Calculated properties

| formula | symmetry | theory | remark | result |
|---|---|---|---|---|
| rhombohedral Ag<sub>3</sub>MnSc<sub>3</sub>S<sub>8</sub> | R-3m | DFT-r2SCAN | - | unit-cell volume (hexagonal axes, Z = 3) 906.7 Å³ |
| delafossite AgAlO2 | R-3m | DFT-r2SCAN | - | unit-cell volume (hexagonal axes, Z = 3) 132.0 Å³; volume per atom 11.00 Å³ |
| orthorhombic chromium(II) chloride | Cmc2<sub>1</sub> | DFT (LDA) | not the ground state | unit cell volume (Z = 4) 246.3 Å³ |
| orthorhombic ZnGa<sub>2</sub>GeN<sub>4</sub> | Pmc2<sub>1</sub> | DFT-r2SCAN | - | conventional cell volume (Z = 4) 363.2 Å³ |
| rhombohedral MgZnO<sub>2</sub> | R-3m | MACE-MPA-0+D3(BJ) (machine-learned potential) | - | volume of the conventional unit cell (hexagonal axes, 24 atoms) 232.0 Å³ |
| cubic rubidium selenide | - | rSCAN | - | cell volume V (12 atoms) 521.3 Å³ |
| tetragonal YAgSb<sub>2</sub> | P4/nmm | optB86b-vdW | - | unit cell volume 192.8 Å³; number of formula units Z 2 |
| monoclinic gadolinium scandate | P2<sub>1</sub>/m | MACE-MPA-0 (machine-learned potential) | - | cell volume V (Z = 2) 146.9 Å³ |
| orthorhombic V<sub>3</sub>C | Pmmn | PET-OMat-S (machine-learned potential) | - | cell volume (Z = 2) 93.85 Å³ |
| orthorhombic copper(II) tantalate | Immm | r2SCAN+U | - | volume of the unit cell (Z = 4) 426.2 Å³ |
| AlB5N6 | Amm2 | GFN1-xTB (tight binding) | doubtful: it relaxed to a cell whose proportions differ from the given one's by over 8% | cell volume 262.9 Å³; number of formula units Z 2; volume per atom 10.95 Å³ |
| Heusler NbCo<sub>2</sub>Al | Fm-3m | HSE03 | - | volume of the unit cell (Z = 4) 211.8 Å³; volume per atom 13.24 Å³ |
| Ag2HgSnS2Se2 | P1 | DFT-r2SCAN | - | unit cell volume 210.6 Å³; number of formula units Z 1 |
| monoclinic Pt<sub>6</sub>Si<sub>3</sub>Ge | C2/m | PET-OMat-S (machine-learned potential) | - | cell volume 311.3 Å³; number of formula units Z 2; volume per atom 15.57 Å³ |
| Mo2S3Se | P3m1 | SevenNet-l3i5+D3(BJ) (machine-learned potential) | - | unit cell volume 107.7 Å³; number of formula units Z 1; volume per atom 17.95 Å³ |
| tetragonal TiAu<sub>2</sub>Cu | P4mm | DFT (LDA) | - | conventional cell volume 60.30 Å³; number of formula units Z 1 |
| Ca2MnAlAsO3 | P4/nmm | DFT-r2SCAN | - | volume of the unit cell 219.5 Å³; number of atoms in the cell 16 |
| CsAsO2 | C2/m | r2SCAN+rVV10 | - | conventional cell volume (Z = 4) 393.9 Å³ |
| orthorhombic BaTi<sub>4</sub>Cu<sub>2</sub> | Cmcm | DFT-r2SCAN | - | volume of the conventional unit cell (Z = 4) 624.1 Å³ |
| Ta3Ru | P4/mmm | DFT-r2SCAN | - | cell volume (4 atoms) 67.20 Å³ |
| trigonal Ti<sub>3</sub>Se<sub>2</sub>S<sub>4</sub> | P3m1 | r2SCAN+rVV10 | - | cell volume V (9 atoms) 181.9 Å³ |
| rhombohedral vanadium sesquioxide | - | PET-OMat-S (machine-learned potential) | - | unit cell volume (hexagonal axes) 321.7 Å³; number of atoms in the cell 30; volume per atom 10.72 Å³ |
| triclinic Cs<sub>3</sub>NiO<sub>2</sub>(O<sub>2</sub>)<sub>2</sub> | P-1 | r2SCAN+U | - | conventional cell volume (20 atoms) 458.6 Å³ |
| tetragonal magnesium selenide | P4<sub>2</sub>/mnm | DFT-HSE06 | - | volume of the unit cell 219.3 Å³; number of atoms in the cell 8 |